1. Rb₃BaNi₂F₉ (P3̄m1, no. 164): r2SCAN+U formation energy relative to the convex hull 60 meV per atom, crystallographic density Dx 4.50 g/cm3
2. Cs3CuZn2F9 (C2/m): r2SCAN+U formation energy relative to the convex hull 43 meV per atom, crystallographic density Dx 5.37 g/cm3
3. Cs2Ge2S5 (C2/c): r2SCAN+rVV10 formation energy relative to the convex hull 0.0 meV per atom, cohesion energy 3.74 eV atom⁻¹, crystallographic density Dx 3.39 g/cm3
4. InGa₂CrS₆ (C2/c, no. 15): DFT (r2SCAN) formation energy relative to the convex hull 48 meV per atom, cohesion energy 3.75 eV atom⁻¹, crystallographic density Dx 4.07 g/cm3
5. TlHoTe₂ (R3̄m, no. 166): r2SCAN+rVV10 (remark: 4f levels left out) formation energy relative to the convex hull 0.0 meV per atom, crystallographic density Dx 7.70 g/cm3, formation energy with SOC -1.189 eV atom⁻¹ [observed: density 7.48 g/cm³ (α-NaFeO2 type, X-ray density)]
6. cubic BaF₂: DFT (r2SCAN) formation energy relative to the convex hull 0.0 meV per atom, cohesion energy 5.45 eV atom⁻¹, crystallographic density Dx 4.90 g/cm3 [observed: cohesive energy 5.31 eV per atom (heats of formation), density 4.89 g/cm³ (printed as specific gravity)]
7. BiNbF₁₀ (P1̄, no. 2): r2SCAN+rVV10 formation energy relative to the convex hull 10 meV per atom, cohesion energy 4.18 eV atom⁻¹, crystallographic density Dx 4.62 g/cm3, formation energy with SOC -2.617 eV atom⁻¹
8. Rb₃Mg₂HgCl₉ (P3̄m1, no. 164): r2SCAN+rVV10 formation energy relative to the convex hull 24 meV per atom, cohesion energy 3.25 eV atom⁻¹, crystallographic density Dx 3.51 g/cm3, formation energy with SOC -2.003 eV atom⁻¹